Calculated properties

DFT (r2SCAN) gives SrLiMnAs₂ (I4̄m2) (remark: another spin order may be lower) a total magnetic moment of 4.00 μB per formula unit.
r²SCAN+rVV10 predicts that CaHfS₃ (Pnma) has a magnetic moment of 0.00 μB/formula unit.
DFT (r2SCAN) gives MnFe₂Zn (P4/mmm) a total spin moment of 8.86 μB per formula unit.
r²SCAN+rVV10 predicts that LiN (Immm) (remark: the magnetic order is undecided) has a net magnetic moment of 0.25 μB/formula unit.
PBE+U gives VFe₃P₄O₁₆ (Pm) (remark: other calculations of this phase find no net moment) a total spin moment of 3.00 μB/formula unit.
DFT (r2SCAN) gives VFeNi₂B₃ (Pnma) a magnetic moment per formula unit of 0.00 μB.
BEEF-vdW predicts that full-Heusler Co₂MnSi has a total magnetic moment per formula unit of 5.0 μB.
DFT (r2SCAN) predicts that Sr₂Au₆Ga₃ (R3̄c) has a magnetic moment of 0.00 μB/formula unit.
r²SCAN+U predicts that VTcCl₆ (R3̄) has a net magnetic moment of 0.00 μB per formula unit.
DFT (r2SCAN) gives CePoO4 (P4/mmm) a magnetic moment per formula unit of 0.00 μB.
r²SCAN+rVV10 gives Ba₂CuHfPO₃ (P4/nmm) a net moment per formula unit of 0.00 μB.
DFT (r2SCAN) predicts that Sr₂₄V₁₅SbO₆₄ (R3m) has a magnetic moment of 0.00 μB/formula unit.
optB88-vdW predicts that ZrMn₂Zn₃ (P4/mmm) has a magnetic moment of 0.00 μB per formula unit.
DFT (r2SCAN) predicts that GdTiO₃ (Pnma) has a magnetic moment per formula unit of 6.0 μB.
DFT (r2SCAN) gives Cd3Zn7Al4Se15 (P1) a total magnetic moment per formula unit of 0.00 μB.
r²SCAN+rVV10 predicts that Lu4Bi3 (I-43d) has a magnetic moment per formula unit of 2.7 μB.